First-principles data

Crystal	Space group	Functional	Result
NbRu$_{5}$Ge$_{4}$	P4/mmm, no. 123	DFT-HSE06	cell volume 138.0 Å³; number of formula units Z 1
SiGe$_{7}$	P$\bar{4}$3m, no. 215	GFN1-xTB (tight binding)	cell volume (8 atoms) 192.2 Å³
In$_{2}$CuSb	Amm2, no. 38	PET-OMat-S (machine-learned potential)	unit cell volume 212.1 Å³; number of atoms in the cell 8
ZrAgPdAl	F$\bar{4}$3m, no. 216	DFT-PBEsol	cell volume 269.9 Å³; number of formula units Z 4; volume per atom 16.87 Å³